DFT results

half-Heusler AlLiSi / DFT-LDA / polycrystalline shear modulus in the Voigt-Reuss-Hill approximation 56.71 GPa / polycrystalline Young's modulus (Hill) 133.4 GPa / C11 134.3 GPa / C12 35.66 GPa / C44 62.26 GPa / ν_H 0.176
silver nitrate (R3c), mobile electrons / HSE06 + SOC / absolute Seebeck coefficient S(T = 300 K) at doping level N = 1e+18 cm⁻³ -570 uV/K / absolute Seebeck coefficient S(T = 300 K) at doping level N = 1e+19 cm⁻³ -372 uV/K / absolute Seebeck coefficient S(T = 300 K) at doping level N = 1e+20 cm⁻³ -184 uV/K / absolute Seebeck coefficient S(T = 300 K) at doping level N = 1e+21 cm⁻³ -53 uV/K
Pm3̄m TmTl(110) on a Fd3̄m Gd₂Ti₂O₇(110) substrate / r2SCAN+rVV10 with HSE06 band edges (remark: this method failed a lab check: a barrier's change between two metals on one substrate; 4f levels left out) / E_c − E_F at the interface 0.475 eV / E_F − E_v at the interface 4.02 eV
AuRa₂ (Pnnm) / r2SCAN meta-GGA / interband ε_2 at 3 eV 1.5 / interband ε_2 at 5 eV 3.1
YInS2 (R3m), electrons / HSE06 + SOC / absolute Seebeck coefficient S(T = 600 K) at doping level N = 1e+18 cm⁻³ -711 uV/K / absolute Seebeck coefficient S(T = 600 K) at doping level N = 1e+19 cm⁻³ -513 uV/K / absolute Seebeck coefficient S(T = 600 K) at doping level N = 1e+20 cm⁻³ -321 uV/K / absolute Seebeck coefficient S(T = 600 K) at doping level N = 1e+21 cm⁻³ -154 uV/K
Ag₂Au₄Y (I4/mmm) / PET-MAD-S 1.6 (machine-learned potential) / C44 15.51 GPa / ν_H 0.392 / speed of sound (longitudinal, polycrystalline) 3.277 km s⁻¹ / polycrystalline shear wave velocity 1.379 km s⁻¹ / Θ_D (elastic) 172.6 K
HgSnCs₂Br₆ (R3̄) / optB88-vdW / calculated energy gap 0.27 eV
In₇GeIrO₈ (F4̄3m) / HSE06 + SOC / undoped electrical conductivity over relaxation time at 900 K 0.0063 ×10¹⁸ per Ω m s
MnNa₂KCl₆ (P1) / r2SCAN+U+rVV10 / ΔE_hull 69 meV per atom / volumetric mass density 2.31 g/cc
Au₃Ni (P4/mmm) / r2SCAN meta-GGA / mean atomic volume 15.7 Å3/atom
manganese phosphorus trisulfide (C2/m) / revPBE+D3 (remark: D3 may have made this false) / enthalpy of formation -0.55 eV atom⁻¹
NpTlCs₂Cl₆ (Pmmn) / r2SCAN+U / calculated energy gap 2.80 eV
GaAu₂Ag₆ (C2/m) / r2SCAN meta-GGA / ρλ along the worst axis 13.5 ×10⁻¹⁶ Ω m²
GaLa₁₂Si₅ (Immm) / r2SCAN meta-GGA / electronic density of states at the Fermi level N(E_F) 0.79 per eV per atom
Ag2CdGeS4 (Pna21), at 300 K / r2SCAN meta-GGA / median phonon mean free path for heat conduction 30 nm / median heat-carrier speed 1.5 km s⁻¹ / τ_median of heat-conducting phonons 15 ps
Pu₂YTl₃Se₆ (C2/m) / r2SCAN+rVV10 / magnitude of the Pu spin magnetic moment with spin-orbit coupling 4.63 Bohr magnetons